Formula & Space group & experimental value & Method & Result \\
\hline
F$_{12}$In$_{2}$Sr$_{3}$ & No. 127 & - & DFT-r2SCAN & electronic contribution to the dielectric constant 2.37; ε$_{0}$ − ε$_{∞}$ 10.4; real part of the refractive index 1.54; optical birefringence 0.001; sub-bandgap reflectance 0.045; electronic dipole polarizability 17.0 Å³ per formula unit \\
MnO$_{8}$Se$_{2}$Zn & No. 119 & - & r2SCAN+U and HSE06 & electronic contribution to the dielectric constant 3.34; real part of the refractive index 1.83; optical birefringence 0.114; sub-bandgap reflectance 0.086; electronic dipole polarizability 14.9 Å³ per formula unit; max. polar LO freq. 942 cm^-1 \\
Al$_{3}$As$_{4}$Ga & No. 215 & Al0.75Ga0.25As (alloy, F-43m): refractive index 3.027 (film, at 1550 nm, m-line grating coupling) & DFT-HSE06 & electronic contribution to the dielectric constant 8.78; real part of the refractive index 2.96; optical birefringence 0.000; sub-bandgap reflectance 0.245; electronic dipole polarizability 31.5 Å³ per formula unit \\
TlFeBr4 & Pnna & - & DFT-HSE06 & electronic contribution to the dielectric constant 4.04; real part of the refractive index 2.01; optical birefringence 0.128; sub-bandgap reflectance 0.113; electronic dipole polarizability 23.6 Å³ per formula unit \\
CsMoN$_{3}$O$_{11}$ & No. 5 & - & DFT-r2SCAN & electronic contribution to the dielectric constant 2.50; ε$_{0}$ − ε$_{∞}$ 3.17; real part of the refractive index 1.58; optical birefringence 0.109; sub-bandgap reflectance 0.051; electronic dipole polarizability 19.8 Å³ per formula unit \\